Simulation summary

| crystal | symmetry | case | functional | calculated electronic band gap [eV] |
|---|---|---|---|---|
| Cs2LiCl3 | C2/c | - | r²SCAN+rVV10 | 5.7 |
| triclinic C17H19IrOS | P-1 | - | HSE06 hybrid DFT | 2.9 |
| orthorhombic GaNi8Ge2 | Immm | - | r2SCAN meta-GGA | 0.0 |
| SrAlSiH | - | (11-20) film, about 8 Å thick, with F for the outermost H | HSE06 hybrid DFT | 1.3 |